Calculated properties

[a search for hops corrected in HSE06 (with a learned potential, which alone relaxed some or all structures)] π-yttrium borate, ion: O, by: vacancy, directions: 1: activation energy for oxygen migration by the vacancy mechanism along the most favourable path, calculated with HSE06 = 2.02 eV
[a search for hops corrected in HSE06 (with a learned potential, which alone relaxed some or all structures)] cubic lutetium oxide (Ia-3) (remark: here with no correction for the supercell's size): activation energy for oxygen migration by the vacancy mechanism along the most favourable path, calculated with HSE06 = 1.05 eV